First-principles data

orthorhombic Ca3Ag3In8 in Immm, #71 / DFT-r2SCAN / convex hull distance ΔE_hull: 18 meV/atom / cohesive energy: 2.82 eV atom⁻¹ / density of states at the Fermi level: 0.24 per eV per atom / bare Sommerfeld coefficient: 8.0 mJ/(mol K²) / calculated density: 6.65 g/cm3
hexagonal LaIr6Sn4 in P-6m2, #187 / DFT-r2SCAN / convex hull distance ΔE_hull: 124 meV/atom / cohesive energy: 5.71 eV atom⁻¹ / density of states at the Fermi level: 0.38 per eV per atom / bare Sommerfeld coefficient: 9.9 mJ/(mol K²) / calculated density: 14.3 g/cm3 / SOC-corrected formation energy: -0.249 eV atom⁻¹
hexagonal Mg3Ir in P6_3/mmc, #194 / DFT-r2SCAN / convex hull distance ΔE_hull: 16 meV/atom / cohesive energy: 3.40 eV atom⁻¹ / density of states at the Fermi level: 0.35 per eV per atom / bare Sommerfeld coefficient: 3.28 mJ/(mol K²) / calculated density: 5.98 g/cm3 / SOC-corrected formation energy: -0.319 eV atom⁻¹
TaNb12Sb3 in Pmmm / DFT-r2SCAN / convex hull distance ΔE_hull: 0.0 meV/atom / cohesive energy: 6.08 eV atom⁻¹ / density of states at the Fermi level: 0.53 per eV per atom / bare Sommerfeld coefficient: 19.8 mJ/(mol K²) / calculated density: 9.36 g/cm3 / SOC-corrected formation energy: -0.283 eV atom⁻¹
SrIrCl6 in C2/c / r2SCAN+rVV10 / convex hull distance ΔE_hull: 0.0 meV/atom / cohesive energy: 3.70 eV atom⁻¹ / density of states at the Fermi level: 0.43 per eV per atom / bare Sommerfeld coefficient: 8.08 mJ/(mol K²) / calculated density: 4.21 g/cm3 / SOC-corrected formation energy: -1.541 eV atom⁻¹
orthorhombic MnFeGa in Pnma, #62 / DFT-r2SCAN / convex hull distance ΔE_hull: 68 meV/atom / cohesive energy: 3.68 eV atom⁻¹ / density of states at the Fermi level: 0.51 per eV per atom / bare Sommerfeld coefficient: 3.63 mJ/(mol K²) / calculated density: 7.62 g/cm3
Ca2Ir4GaGe3 in P-4m2 / DFT-r2SCAN / convex hull distance ΔE_hull: 18 meV/atom / cohesive energy: 5.43 eV atom⁻¹ / density of states at the Fermi level: 0.39 per eV per atom / bare Sommerfeld coefficient: 9.1 mJ/(mol K²) / calculated density: 10.53 g/cm3 / SOC-corrected formation energy: -0.695 eV atom⁻¹
trigonal AgIr2O6 in P-31m, #162 / DFT-r2SCAN / convex hull distance ΔE_hull: 54 meV/atom / cohesive energy: 4.43 eV atom⁻¹ / density of states at the Fermi level: 0.45 per eV per atom / bare Sommerfeld coefficient: 9.63 mJ/(mol K²) / calculated density: 8.97 g/cm3 / SOC-corrected formation energy: -0.658 eV atom⁻¹
Zr2NiCu3Si4 in P-4m2 / DFT-r2SCAN / convex hull distance ΔE_hull: 0.0 meV/atom / cohesive energy: 5.25 eV atom⁻¹ / density of states at the Fermi level: 0.24 per eV per atom / bare Sommerfeld coefficient: 5.6 mJ/(mol K²) / calculated density: 6.43 g/cm3
orthorhombic TaRuB in Pbam, #55 / DFT-r2SCAN / convex hull distance ΔE_hull: 0.0 meV/atom / cohesive energy: 7.50 eV atom⁻¹ / density of states at the Fermi level: 0.51 per eV per atom / bare Sommerfeld coefficient: 3.60 mJ/(mol K²) / calculated density: 13.43 g/cm3 / SOC-corrected formation energy: -0.686 eV atom⁻¹
cubic TiRhPdGa in F-43m, #216 / DFT-r2SCAN / convex hull distance ΔE_hull: 60 meV/atom / cohesive energy: 5.02 eV atom⁻¹ / density of states at the Fermi level: 0.79 per eV per atom / bare Sommerfeld coefficient: 7.48 mJ/(mol K²) / calculated density: 9.35 g/cm3
monoclinic Sr2Ir2InSn3 in Cm, #8 / DFT-r2SCAN / convex hull distance ΔE_hull: 0.0 meV/atom / cohesive energy: 4.35 eV atom⁻¹ / density of states at the Fermi level: 0.44 per eV per atom / bare Sommerfeld coefficient: 8.24 mJ/(mol K²) / calculated density: 8.80 g/cm3 / SOC-corrected formation energy: -0.586 eV atom⁻¹
tetragonal Y2Ni3CuGa4 in P-4m2, #115 / DFT-r2SCAN / convex hull distance ΔE_hull: 27 meV/atom / cohesive energy: 4.31 eV atom⁻¹ / density of states at the Fermi level: 0.63 per eV per atom / bare Sommerfeld coefficient: 14.8 mJ/(mol K²) / calculated density: 7.14 g/cm3
rhombohedral Sc2Mg2Pd3 in R-3m, #166 / DFT-r2SCAN / convex hull distance ΔE_hull: 18 meV/atom / cohesive energy: 4.13 eV atom⁻¹ / density of states at the Fermi level: 0.57 per eV per atom / bare Sommerfeld coefficient: 9.38 mJ/(mol K²) / calculated density: 5.80 g/cm3
Pd3RhO6 in Cmmm / DFT-r2SCAN / convex hull distance ΔE_hull: 101 meV/atom / cohesive energy: 4.04 eV atom⁻¹ / density of states at the Fermi level: 0.29 per eV per atom / bare Sommerfeld coefficient: 6.8 mJ/(mol K²) / calculated density: 7.63 g/cm3
monoclinic Ca2Ag3Au in Cm, #8 / DFT-r2SCAN / convex hull distance ΔE_hull: 21 meV/atom / cohesive energy: 3.12 eV atom⁻¹ / density of states at the Fermi level: 0.33 per eV per atom / bare Sommerfeld coefficient: 4.68 mJ/(mol K²) / calculated density: 7.30 g/cm3 / SOC-corrected formation energy: -0.420 eV atom⁻¹
rhombohedral BaMg2Ag4Zn in R-3m, #166 / DFT-r2SCAN / convex hull distance ΔE_hull: 105 meV/atom / cohesive energy: 2.43 eV atom⁻¹ / density of states at the Fermi level: 0.42 per eV per atom / bare Sommerfeld coefficient: 7.84 mJ/(mol K²) / calculated density: 6.25 g/cm3
hexagonal Au2InAl2 in P6_3/mmc, #194 / DFT-r2SCAN / convex hull distance ΔE_hull: 15 meV/atom / cohesive energy: 3.67 eV atom⁻¹ / density of states at the Fermi level: 0.35 per eV per atom / bare Sommerfeld coefficient: 4.15 mJ/(mol K²) / calculated density: 9.46 g/cm3 / SOC-corrected formation energy: -0.423 eV atom⁻¹
Ba2MgAu3Al4 in P-4m2 / DFT-r2SCAN / convex hull distance ΔE_hull: 88 meV/atom / cohesive energy: 3.56 eV atom⁻¹ / density of states at the Fermi level: 0.57 per eV per atom / bare Sommerfeld coefficient: 13.5 mJ/(mol K²) / calculated density: 7.08 g/cm3 / SOC-corrected formation energy: -0.540 eV atom⁻¹
monoclinic BiSn5Se6 in C2/m, #12 / r2SCAN+rVV10 / convex hull distance ΔE_hull: 83 meV/atom / cohesive energy: 3.38 eV atom⁻¹ / density of states at the Fermi level: 0.26 per eV per atom / bare Sommerfeld coefficient: 7.4 mJ/(mol K²) / calculated density: 6.54 g/cm3 / SOC-corrected formation energy: -0.368 eV atom⁻¹
BaRhCuSb2 in P4/nmm / DFT-r2SCAN / convex hull distance ΔE_hull: 24 meV/atom / cohesive energy: 3.98 eV atom⁻¹ / density of states at the Fermi level: 0.45 per eV per atom / bare Sommerfeld coefficient: 5.25 mJ/(mol K²) / calculated density: 7.73 g/cm3 / SOC-corrected formation energy: -0.687 eV atom⁻¹
trigonal LaY2Te3 in P-3m1, #164 / r2SCAN+rVV10 / convex hull distance ΔE_hull: 18 meV/atom / cohesive energy: 5.05 eV atom⁻¹ / density of states at the Fermi level: 0.58 per eV per atom / bare Sommerfeld coefficient: 8.28 mJ/(mol K²) / calculated density: 6.36 g/cm3 / SOC-corrected formation energy: -1.639 eV atom⁻¹
RaOsO3 in P63/mmc / DFT-r2SCAN / convex hull distance ΔE_hull: 41 meV/atom / cohesive energy: 5.50 eV atom⁻¹ / density of states at the Fermi level: 0.24 per eV per atom / bare Sommerfeld coefficient: 2.90 mJ/(mol K²) / calculated density: 10.8 g/cm3 / SOC-corrected formation energy: -1.880 eV atom⁻¹
monoclinic Ni3IrSb8 in P2/m, #10 / DFT-r2SCAN / convex hull distance ΔE_hull: 29 meV/atom / cohesive energy: 3.70 eV atom⁻¹ / density of states at the Fermi level: 0.35 per eV per atom / bare Sommerfeld coefficient: 9.8 mJ/(mol K²) / calculated density: 8.61 g/cm3 / SOC-corrected formation energy: -0.241 eV atom⁻¹